Computed values

crystal & space group & theory & result \\
\hline
In2GaBBi2Sb2 & Pmm2 & PET-OMAD-S (machine-learned potential) & conventional cell volume 238.0 Å³; number of formula units Z 1 \\
In$_4$AlP$_3$Bi$_2$ & I$\bar{4}$m2 & MACE-MPA-0 (machine-learned potential) & conventional cell volume 600.8 Å³; number of atoms in the cell 20 \\
RuPt & Pmmn & AM05 & conventional cell volume 56.18 Å³; number of formula units Z 2 \\
Ba2TeSeS2 & Pm & HSE06+D3 & conventional cell volume 191.5 Å³; number of formula units Z 1 \\
Hf$_3$Pb & Pm$\bar{3}$n & PET-OMat-S (machine-learned potential) & conventional cell volume (Z = 2) 179.8 Å³ \\
Ni$_4$AgZn$_5$ & P4/mmm & PET-OMat-S (machine-learned potential) & conventional cell volume (Z = 1) 128.4 Å³; volume per atom 12.84 Å³ \\
NiAs-type aluminium arsenide & - & DFT (PBE) & conventional cell volume (Z = 2) 74.51 Å³ \\
CsGdZnTe3 & Cmcm & r2SCAN+rVV10 & conventional cell volume (Z = 4) 864.0 Å³; volume per atom 36.00 Å³ \\
orthorhombic tridymite (SiO2) & C2221 & PET-OMAD-S (machine-learned potential) & conventional cell volume (Z = 8) 368.0 Å³ \\
L12 ThRh$_3$ & - & DFT (PBEsol) & conventional cell volume (4 atoms) 67.32 Å³; volume per atom 16.83 Å³ \\
TiCr5 & C2/m & PET-OMat-S (machine-learned potential) & conventional cell volume (Z = 2) 146.1 Å³ \\
Zr$_2$PtCo$_3$Si$_4$ & P$\bar{4}$m2 & MACE-MPA-0 (machine-learned potential) & conventional cell volume 142.0 Å³; number of formula units Z 1 \\
MgZn3S2Te2 & R3m & PET-MAD-S 1.6 (machine-learned potential) & conventional cell volume (hexagonal axes) 597.1 Å³; number of formula units Z 3 \\
K3Au2 & P-3m1 & DFT (PBE) & conventional cell volume 195.7 Å³; number of atoms in the cell 5 \\
Al2PAs & P3m1 & GFN1-xTB (tight binding) & conventional cell volume 85.78 Å³; number of formula units Z 1; volume per atom 21.45 Å³ \\
ordered Mg$_{0.5}$Cd$_{0.5}$Te & P3m1 & DFT (PBE) & conventional cell volume 141.5 Å³; number of atoms in the cell 4; volume per atom 35.36 Å³ \\
Y$_2$Cu$_3$Au & Fmmm & DFT (r2SCAN) & conventional cell volume 917.8 Å³; number of atoms in the cell 48 \\
MgTiAuPt & F$\bar{4}$3m & DFT (PBEsol) & conventional cell volume (Z = 4) 257.6 Å³; volume per atom 16.10 Å³ \\
Y$_2$ScIr$_4$Ga$_3$ & P$\bar{4}$m2 & DFT (r2SCAN) & conventional cell volume (10 atoms) 185.5 Å³ \\
ZrCuGe & P6$_3$/mmc & SOGGA & conventional cell volume 94.98 Å³; number of formula units Z 2; volume per atom 15.83 Å³ \\
Zr$_5$Ge$_2$As & I4/mcm & DFT (r2SCAN) & conventional cell volume (32 atoms) 627.5 Å³ \\
RuNiBa$_2$O$_6$ & Fm$\bar{3}$m, no. 225 & DFT (r2SCAN) & conventional cell volume (Z = 4) 512.4 Å³ \\
La$_2$TlIn & P4/mmm & DFT (r2SCAN) & conventional cell volume 125.0 Å³; number of atoms in the cell 4 \\
B1 scandium(III) nitride & - & hybrid DFT (HSE06) & conventional cell volume (Z = 4) 90.44 Å³; volume per atom 11.31 Å³ \\
Rb$_2$PoBr$_6$ & P4$_2$/m & r2SCAN+rVV10 & conventional cell volume (Z = 2) 737.5 Å³ \\
Mn$_3$Co$_4$Ge & R$\bar{3}$m & DFT (r2SCAN) & conventional cell volume (hexagonal axes, Z = 3) 275.5 Å³ \\
AlBP2 & C2/m & DFT (PBEsol) & conventional cell volume 248.9 Å³; number of formula units Z 4 \\
ScTc & Pmma & DFT (r2SCAN) & conventional cell volume (Z = 2) 68.60 Å³ \\
HfIrSb & P$\bar{4}$2m & DFT (r2SCAN) & conventional cell volume (Z = 4) 256.3 Å³; volume per atom 21.36 Å³ \\
GdNiC2 & Amm2 & DFT (r2SCAN) & conventional cell volume (Z = 2) 99.52 Å³ \\
Zn$_7$S$_3$Te$_4$ & R3m & Stillinger-Weber (force field) & conventional cell volume (hexagonal axes, 42 atoms) 1037 Å³ \\
Na$_2$PtH$_2$ & I4/mmm & DFT (r2SCAN) & conventional cell volume 141.8 Å³; number of atoms in the cell 10 \\